{"formula": "zinc-blende CdTe", "sg": "F-43m", "case": "Te on Cd's site", "xc": "HSE06", "remark": "further charges may be stable", "zero-phonon line (ZPL) for electron capture at q = +1 [eV]": 1.08, "relaxation energy for electron capture in charge state +1 [eV]": 0.42, "average phonon energy ⟨ħω⟩ for electron trapping at a defect of charge +1 [meV]": 14, "classical barrier for nonradiative electron capture in the +1 charge state [eV]": 0.26, "luminescence band maximum for radiative capture of an electron by the defect with charge +1 [eV]": 0.66, "PL FWHM (300 K, electron capture, initial charge +1) [eV]": 0.35}